Simulation summary

Formula; Symmetry; System; Functional; Result
ordered Sr₀.₂₅Ca₀.₇₅O; Pm3̄m; interstitial H atom; r2SCAN, against HSE06's band edges; "donor ionization energy 1.66 eV; acceptor level position above E_v 3.36 eV; energy separation between the deepest defect level and the nearest band edge 1.66 eV; H⁺ interstitial formation energy at the top of the valence band (chemical potential from H₂ gas) -0.99 eV"
Bi₁₀Ca₂O₁₇; P1; interstitial Si atom; r2SCAN+rVV10, against HSE06's band edges; donor ionization energy 0.87 eV
magnesium dimolybdate; P2₁/c; O-site vacancy; r2SCAN, against HSE06's band edges; "donor ionization energy 0.99 eV; energy separation between the deepest defect level and the nearest band edge 2.49 eV"
ordered AlSb₀.₁₂₅As₀.₈₇₅; F4̄3m; Cr substituting for Al; r2SCAN, against HSE06's band edges; "donor ionization energy 1.23 eV; acceptor level position above E_v 1.22 eV; energy separation between the deepest defect level and the nearest band edge 0.44 eV"